Simulation summary

1. BaO (barium oxide) (Fm-3m, No. 225), at the lattice parameters of SrO: B3LYP calculated energy band gap 2.7 eV [experiment: unstrained BaO (cubic, Fm-3m): band gap 3.8 eV (300 K)]
2. NaBiTi2O6 (sodium bismuth titanate) (Pmc21, No. 26): r²SCAN ρ 6.06 g/cc, energy above the convex hull of competing phases 0 meV atom⁻¹ [experiment: Na0.5Bi0.5TiO3 (alloy, rhombohedral perovskite, R3c): density 6.01 g/cm³ (ceramic, X-ray density, powder XRD Rietveld)]